Simulation summary

According to r²SCAN, Ca<sub>3</sub>Ni<sub>4</sub>Ga<sub>2</sub> (C2/m) has a Ni 3d PDOS per atom integrated over occupied states of 9.0, a centre of gravity of the occupied Ni 3d states with respect to the Fermi energy of -1.68 eV, a Ga 4s PDOS per atom integrated over occupied states of 1.5, a centre of gravity of the occupied Ga 4s states with respect to the Fermi energy of -6.80 eV, a Ga 4p PDOS per atom integrated over occupied states of 2.9 and a centre of gravity of the occupied Ga 4p states with respect to the Fermi energy of -2.72 eV.
According to r²SCAN, YOsPO (P4/nmm) has an O 2p PDOS per atom integrated over occupied states of 4.9 and a centre of gravity of the occupied O 2p states with respect to the Fermi energy of -4.31 eV.
At the r2SCAN+rVV10 level, K<sub>3</sub>CeSc<sub>3</sub>Se<sub>8</sub> (R-3m) shows a K 3p PDOS per atom integrated over occupied states of 6.0, a potassium 3p band centre (filled states only, valence band top at zero) of -13.32 eV, a Ce 5d PDOS per atom integrated over occupied states of 2.2, a Ce 4f PDOS per atom integrated over occupied states of 1.0, a cerium 4f band centre (filled states only, valence band top at zero) of -0.65 eV and a Sc 3d PDOS per atom integrated over occupied states of 1.6.
At the r2SCAN+U level, Fe3CrV2(PO4)6 (P1) shows a Fe 3d PDOS per atom integrated over occupied states of 5.6, an iron 3d band centre (filled states only, valence band top at zero) of -6.16 eV, a Cr 3d PDOS per atom integrated over occupied states of 4.0, a chromium 3d band centre (filled states only, valence band top at zero) of -2.26 eV, a V 3d PDOS per atom integrated over occupied states of 3.0 and a vanadium 3d band centre (filled states only, valence band top at zero) of -2.12 eV.
At the r²SCAN level, NpNiAsN (P4/nmm) shows a Np 6d PDOS per atom integrated over occupied states of 1.9, a centre of gravity of the occupied Np 6d states with respect to the Fermi energy of -3.97 eV, a Np 5f PDOS per atom integrated over occupied states of 3.9, a centre of gravity of the occupied Np 5f states with respect to the Fermi energy of -1.19 eV, a Ni 3d PDOS per atom integrated over occupied states of 8.9 and a centre of gravity of the occupied Ni 3d states with respect to the Fermi energy of -2.25 eV.
At the r2SCAN+U level, AlMoO(PO<sub>4</sub>)<sub>2</sub> (P4/ncc) shows an O 2p PDOS per atom integrated over occupied states of 5.0 and an oxygen 2p band centre (filled states only, valence band top at zero) of -3.78 eV.
According to r2SCAN+rVV10, Rb<sub>2</sub>VS<sub>3</sub> (C2/m) has a Rb 4p PDOS per atom integrated over occupied states of 6.0, a rubidium 4p band centre (filled states only, valence band top at zero) of -11.15 eV, a V 3d PDOS per atom integrated over occupied states of 3.8, a vanadium 3d band centre (filled states only, valence band top at zero) of -2.71 eV, a S 3p PDOS per atom integrated over occupied states of 4.8 and a sulfur 3p band centre (filled states only, valence band top at zero) of -2.81 eV.
At the r2SCAN+U level, Mn2VF8 (I-42m) shows a Mn 3d PDOS per atom integrated over occupied states of 5.1, a manganese 3d band centre (filled states only, valence band top at zero) of -2.02 eV, a V 3d PDOS per atom integrated over occupied states of 2.7, a vanadium 3d band centre (filled states only, valence band top at zero) of -3.85 eV, a F 2p PDOS per atom integrated over occupied states of 5.6 and a fluorine 2p band centre (filled states only, valence band top at zero) of -4.48 eV.